formula, symmetry, functional, result
Ca2SrAs2, P-3m1, r2SCAN+rVV10, mean on site force constant (Sr) 56 N/m; mean on site force constant (Ca) 85 N/m; mean on site force constant (As) 86 N/m
CdGaSbTe, R3m, r2SCAN+rVV10, mean on site force constant (Cd) 86 N/m; mean on site force constant (Ga) 118 N/m; mean on site force constant (Sb) 136 N/m; mean on site force constant (Te) 116 N/m
MgCl2·2H2O, C2/m, r2SCAN+rVV10, mean on site force constant (Mg) 133 N/m; mean on site force constant (O) 589 N/m; mean on site force constant (H) 270 N/m; mean on site force constant (Cl) 66 N/m
rock-salt MnN, Fm-3m, r²SCAN, mean on site force constant (Mn) 184 N/m; mean on site force constant (N) 146 N/m
PdNaPS4, I4/mcm, r²SCAN, mean on site force constant (Na) 17 N/m; mean on site force constant (Pd) 216 N/m; mean on site force constant (P) 373 N/m; mean on site force constant (S) 161 N/m
half-Heusler IrTiSb, -, r²SCAN, mean on site force constant (Ti) 173 N/m; mean on site force constant (Ir) 232 N/m; mean on site force constant (Sb) 217 N/m
Ag3TiF7, R3m, r²SCAN, mean on site force constant (Ag) 64 N/m; mean on site force constant (Ti) 420 N/m; mean on site force constant (F) 110 N/m
ordered Cd0.5Zn0.5Te0.25Se0.75, C2, r2SCAN+rVV10, mean on site force constant (Cd) 88 N/m; mean on site force constant (Zn) 94 N/m; mean on site force constant (Te) 128 N/m; mean on site force constant (Se) 126 N/m
Ba2BO3Br, P-3m1, r²SCAN, mean on site force constant (Ba) 102 N/m; mean on site force constant (B) 584 N/m; mean on site force constant (O) 268 N/m; mean on site force constant (Br) 38 N/m
Na3Co(CO3)(PO4) (sodium cobalt carbonophosphate), P2_1, r2SCAN+U, mean on site force constant (Na) 55 N/m; mean on site force constant (Co) 171 N/m; mean on site force constant (C) 902 N/m; mean on site force constant (P) 1010 N/m; mean on site force constant (O) 353 N/m
MnMgBaS3, Cmcm, r²SCAN, mean on site force constant (Ba) 64 N/m; mean on site force constant (Mg) 61 N/m; mean on site force constant (Mn) 137 N/m; mean on site force constant (S) 99 N/m
Ba2SiO2S2, P2_1/m, r²SCAN, mean on site force constant (Ba) 82 N/m; mean on site force constant (Si) 526 N/m; mean on site force constant (O) 228 N/m; mean on site force constant (S) 129 N/m
TaMo2O8, Cm, r2SCAN+U, mean on site force constant (Ta) 542 N/m; mean on site force constant (Mo) 817 N/m; mean on site force constant (O) 264 N/m
SnNi2Ti2, P4_2/mnm, r²SCAN, mean on site force constant (Ti) 123 N/m; mean on site force constant (Ni) 130 N/m; mean on site force constant (Sn) 147 N/m
RbNa(NH2)2, Pnma, r2SCAN+rVV10, mean on site force constant (Rb) 34 N/m; mean on site force constant (Na) 65 N/m; mean on site force constant (N) 479 N/m; mean on site force constant (H) 242 N/m
BeZn4S5, I-4m2, r²SCAN, mean on site force constant (Zn) 119 N/m; mean on site force constant (Be) 105 N/m; mean on site force constant (S) 164 N/m
YN (yttrium nitride), P6_3/mmc, r²SCAN, mean on site force constant (Y) 231 N/m; mean on site force constant (N) 160 N/m
ZnGeAsP, R3m, r²SCAN, mean on site force constant (Zn) 120 N/m; mean on site force constant (Ge) 182 N/m; mean on site force constant (As) 149 N/m; mean on site force constant (P) 193 N/m
CaAl6S4O28H12, R-3m, r2SCAN+rVV10, mean on site force constant (Ca) 68 N/m; mean on site force constant (Al) 347 N/m; mean on site force constant (H) 273 N/m; mean on site force constant (S) 1284 N/m; mean on site force constant (O) 420 N/m
SnMnAg2Se4, Pmn2_1, r2SCAN+rVV10, mean on site force constant (Ag) 51 N/m; mean on site force constant (Mn) 96 N/m; mean on site force constant (Sn) 183 N/m; mean on site force constant (Se) 116 N/m
NbK3S4, Pnma, r2SCAN+rVV10, mean on site force constant (K) 29 N/m; mean on site force constant (Nb) 430 N/m; mean on site force constant (S) 121 N/m
CNAS (NbAl3Ca3Si2O14), -, r²SCAN, mean on site force constant (Ca) 108 N/m; mean on site force constant (Al) 415 N/m; mean on site force constant (Nb) 520 N/m; mean on site force constant (Si) 758 N/m; mean on site force constant (O) 289 N/m
AlAgSeS, Cc, r²SCAN, mean on site force constant (Ag) 45 N/m; mean on site force constant (Al) 185 N/m; mean on site force constant (Se) 139 N/m; mean on site force constant (S) 152 N/m
VAg3SeS3, R3m, r2SCAN+rVV10, mean on site force constant (Ag) 74 N/m; mean on site force constant (V) 280 N/m; mean on site force constant (Se) 132 N/m; mean on site force constant (S) 149 N/m